DFT results

Sr2CoRhO6 (space group C2/m), at 300 K by r2SCAN+U (remark: metallic, and in good metals electrons carry most of the heat; the lattice part leaves out scattering by electrons, so may be too high) => phononic part of the thermal conductivity for heat flow along the crystallographic a axis 3.5 W/m-K, lattice thermal conductivity κl in the b direction 3.6 W/m-K, κph ∥ c 3.0 W/m-K
GeAsP (space group C2), at 300 K by r2SCAN+rVV10 => phononic part of the thermal conductivity for heat flow along the crystallographic a axis 5.4 W/m-K, lattice thermal conductivity κl in the b direction 22 W/m-K, κph ∥ c 21 W/m-K